{"formula": "Ga2Si2O7", "sg": "C2/c", "xc": "DFT (r2SCAN)", "unit cell volume (44 atoms) [Å³]": 485.3}
{"formula": "HfZrMo4", "sg": "F-43m", "xc": "mBEEF", "cell volume [Å³]": 424.9, "number of formula units Z": 4, "volume per atom [Å³]": 17.70}
{"formula": "AuO", "sg": "P4_2/mmc", "xc": "MS-B86bl", "conventional cell volume [Å³]": 61.20, "number of atoms in the cell": 4}
{"formula": "Pd5GeSb", "sg": "P4/mmm", "xc": "vdW-DF-cx", "conventional cell volume [Å³]": 112.1, "number of formula units Z": 1, "volume per atom [Å³]": 16.01}
{"formula": "RbMoIn2F6", "sg": "Fm-3m", "xc": "MACE-MPA-0 (machine-learned potential)", "unit cell volume [Å³]": 838.1, "number of atoms in the cell": 40}
{"formula": "La2Nb2SiO9", "sg": "C2/m", "xc": "DFT-PBEsol", "unit cell volume [Å³]": 715.7, "number of formula units Z": 4, "volume per atom [Å³]": 12.78}
{"formula": "Tl2O2F", "sg": "C2/m", "xc": "r²SCAN+rVV10", "cell volume V [Å³]": 394.8, "number of formula units Z": 4}
{"formula": "Hf2V2O9", "sg": "Cmce", "xc": "DFT (r2SCAN)", "volume of the conventional unit cell (52 atoms) [Å³]": 748.8}
{"formula": "Ba2V4Te3O18", "sg": "C2/c", "xc": "LAK", "cell volume [Å³]": 1684, "number of atoms in the cell": 108}
{"formula": "Pt2HfGe2", "sg": "I4/mmm", "xc": "rVV10", "remark": "doubtful: it relaxed to a cell whose proportions differ from the given one's by over 8%", "unit cell volume [Å³]": 187.5, "number of formula units Z": 2, "volume per atom [Å³]": 18.75}
{"formula": "Ge2SiC3", "sg": "P3m1", "xc": "DFT (LDA)", "conventional cell volume [Å³]": 68.77, "number of atoms in the cell": 6, "volume per atom [Å³]": 11.46}
{"formula": "CdHg3S4", "sg": "R3m", "xc": "DFT (r2SCAN)", "unit cell volume (hexagonal axes) [Å³]": 623.7, "number of formula units Z": 3, "volume per atom [Å³]": 25.99}
{"formula": "Sc3ZrO", "sg": "Pm-3m", "xc": "OFR2", "unit-cell volume [Å³]": 90.89, "number of atoms in the cell": 5}
{"formula": "HgSn4Se4", "sg": "I-42m", "xc": "DFT-PBE", "cell volume V [Å³]": 627.1, "number of atoms in the cell": 18}
{"formula": "orthorhombic Cu2GeSe3", "sg": "Imm2", "xc": "r²SCAN+rVV10", "volume of the unit cell (12 atoms) [Å³]": 255.1}
{"formula": "RbCoTa2O7", "sg": "Pmma", "xc": "PBE+U", "unit cell volume (22 atoms) [Å³]": 358.6}
{"formula": "HfSn2S6", "sg": "P-3m1", "xc": "rev-vdW-DF2", "cell volume (Z = 1) [Å³]": 205.7}
{"formula": "Li6Ir3Sb", "sg": "P-31m", "xc": "DFT (r2SCAN)", "cell volume [Å³]": 159.5, "number of atoms in the cell": 10}
{"formula": "LaZn3Si", "sg": "P4mm", "xc": "DFT (r2SCAN)", "volume of the conventional unit cell (5 atoms) [Å³]": 93.91}
{"formula": "InGa2PAs2", "sg": "I-4m2", "xc": "PBEsol+D3", "cell volume V [Å³]": 282.5, "number of atoms in the cell": 12, "volume per atom [Å³]": 23.54}
{"formula": "Sc7GaN8", "sg": "P2/m", "xc": "PET-OMat-S (machine-learned potential)", "volume of the conventional unit cell [Å³]": 181.5, "number of formula units Z": 1}
{"formula": "NbRuSi", "sg": "I4mm", "xc": "r²SCAN+D3(BJ)-ATM", "volume of the conventional unit cell [Å³]": 85.52, "number of formula units Z": 2}
{"formula": "MgZrAl2", "sg": "P4/mmm", "xc": "DFT (r2SCAN)", "cell volume V [Å³]": 73.20, "number of formula units Z": 1, "volume per atom [Å³]": 18.30}
{"formula": "Mo2Pt3Ni", "sg": "P-6m2", "xc": "DFT-PBEsol", "unit cell volume (6 atoms) [Å³]": 86.13}